Calculated properties

Compound	Symmetry	Functional	Remark	Result
triclinic C4H5ON2I	P-1	r²SCAN+rVV10	-	elastic modulus c11 23.6 GPa; elastic modulus c12 10.3 GPa; elastic modulus c13 11.4 GPa; elastic modulus c22 30.2 GPa; elastic modulus c23 4.4 GPa; elastic modulus c33 16.0 GPa
monoclinic Ir2SnP	P2_1/c	DFT (r2SCAN)	-	elastic modulus c11 267 GPa; elastic modulus c12 78.7 GPa; elastic modulus c13 88.1 GPa; elastic modulus c22 136 GPa; elastic modulus c23 46.8 GPa; elastic modulus c33 299 GPa
tetragonal Fe3Co	P4/mmm	DFT (r2SCAN)	-	elastic modulus c11 355 GPa; elastic modulus c12 94.2 GPa; elastic modulus c13 146 GPa; elastic modulus c33 303 GPa; elastic modulus c44 134 GPa; elastic modulus c66 73.2 GPa
monoclinic Gd2RuO6	C2/c	DFT (r2SCAN)	-	elastic modulus c46 11.7 GPa
orthorhombic Sc2PdCuGa4	Amm2	DFT (r2SCAN)	-	elastic modulus c44 48.6 GPa; elastic modulus c55 76.8 GPa; elastic modulus c66 93.9 GPa
tetragonal Ag3F4	I-42d	DFT (r2SCAN)	-	elastic modulus c11 102 GPa; elastic modulus c12 48.9 GPa; elastic modulus c13 42.3 GPa; elastic modulus c33 70.1 GPa; elastic modulus c44 5.5 GPa; elastic modulus c66 21.9 GPa
monoclinic La2IrZn	P2_1/m	DFT (r2SCAN)	elastically unstable	elastic modulus c46 -5.4 GPa
orthorhombic Sc2Mg3Al2	Cmmm	DFT (r2SCAN)	elastically unstable	elastic modulus c11 115 GPa; elastic modulus c12 31.9 GPa; elastic modulus c13 48.2 GPa; elastic modulus c22 117 GPa; elastic modulus c23 16.0 GPa; elastic modulus c33 92.6 GPa
tetragonal Ba2InMoO6	I4/mmm	r²SCAN+U	-	elastic modulus c11 270 GPa; elastic modulus c12 99.4 GPa; elastic modulus c13 93.4 GPa; elastic modulus c33 279 GPa; elastic modulus c44 72.9 GPa; elastic modulus c66 87.5 GPa
orthorhombic Ca2NiCuSn4	Amm2	DFT (r2SCAN)	-	elastic modulus c11 115 GPa; elastic modulus c12 31.9 GPa; elastic modulus c13 57.7 GPa; elastic modulus c22 83.7 GPa; elastic modulus c23 43.2 GPa; elastic modulus c33 117 GPa
tetragonal Mn2ZrF8	I-4	r²SCAN+U	-	elastic modulus c16 -0.3 GPa
monoclinic Sr5MnS6	C2/m	r²SCAN+rVV10	-	elastic modulus c11 103 GPa; elastic modulus c12 32.2 GPa; elastic modulus c13 38.8 GPa; elastic modulus c22 99.7 GPa; elastic modulus c23 38.1 GPa; elastic modulus c33 95.5 GPa